Simulation summary

With r2SCAN+rVV10 shifted to the HSE06 gap, we obtain for Rb₂PbUSe₄ (P2/m, No. 10) a refractive index (589 nm, nearly ⊥ ab plane) of 2.32, a refractive index for 589 nm light polarised at an angle of 5° to the a-axis of 2.60 and a refractive index along the b axis at 589 nm of 2.63.